Simulation summary

DFT-PBEsol run on Ge5SiN8 (R-3m) finished: unit-cell volume (hexagonal axes) = 406.1 Å³, number of atoms in the cell = 42
DFT-PBE run on PbCdSe2 (R-3m) finished: unit cell volume (hexagonal axes, 12 atoms) = 320.4 Å³, volume per atom = 26.70 Å³
PBE+SOC run on nantokite (copper(I) chloride) finished: unit cell volume (8 atoms) = 159.5 Å³
SevenNet-l3i5 (machine-learned potential) run on CoPt (Pm-3m) finished: volume of the conventional unit cell = 27.21 Å³, number of atoms in the cell = 2
DFT-r2SCAN run on Mg3Ti9O16 (Pm) finished: conventional cell volume (Z = 1) = 304.6 Å³, volume per atom = 10.88 Å³
DFT-HSE06 run on TaNbPt4Al10 (Cmmm) finished: cell volume V = 487.8 Å³, number of formula units Z = 2
DFT-PBEsol run on CaScZn4 (Pmmm) finished: conventional cell volume = 109.6 Å³, number of atoms in the cell = 6
CHGNet 0.3.0 (machine-learned potential) run on HfCo2Si (P4/mmm) (remark: doubtful: it relaxed to a cell whose proportions differ from the given one's by over 8%) finished: unit-cell volume = 52.81 Å³, number of atoms in the cell = 4, volume per atom = 13.20 Å³
r²SCAN+rVV10 run on Ba3Pr2UAs6 (C2/m) finished: conventional cell volume (Z = 2) = 737.8 Å³
PET-OMAD-S (machine-learned potential) run on Sn4PbS3Te2 (R3m) finished: volume of the unit cell (hexagonal axes, Z = 3) = 804.1 Å³
DFT-r2SCAN run on YMn2O6 (P-31m) finished: volume of the unit cell (Z = 1) = 100.5 Å³
SevenNet-l3i5 (machine-learned potential) run on BeMg4Se3Te2 (Imm2) finished: unit-cell volume = 552.5 Å³, number of formula units Z = 2, volume per atom = 27.63 Å³
DFT-HSE06 run on CsLaTiO4 (P21) finished: cell volume = 306.9 Å³, number of atoms in the cell = 14, volume per atom = 21.92 Å³
DFT-r2SCAN run on YCu4 (I4/mmm) finished: volume of the unit cell (Z = 2) = 152.2 Å³
DFT-r2SCAN run on rutile-type zirconium dioxide finished: volume of the unit cell (6 atoms) = 77.31 Å³, volume per atom = 12.89 Å³
r²SCAN+rVV10 run on KSnSb (R3m) finished: unit cell volume (hexagonal axes) = 325.6 Å³, number of atoms in the cell = 9